Calculated properties

* MnRuTa2 [Fm-3m, #225]: DFT-r2SCAN elastic constant (C11) 419 GPa, elastic constant (C12) 186 GPa, elastic constant (C44) 97.8 GPa
* Ba5Bi3F [I4/mcm]: r²SCAN+rVV10 rms displacement along one axis at 0 K (Ba) 0.046 Å, rms displacement along one axis at 0 K (Bi) 0.039 Å, rms displacement along one axis at 0 K (F) 0.068 Å
* SnGeSi4 [I-4m2]: PET-OMat-S (machine-learned potential) formation energy 0.09 eV/atom
* Hf2In2Ir3 [R-3m, #166]: DFT-r2SCAN bulk modulus 169 GPa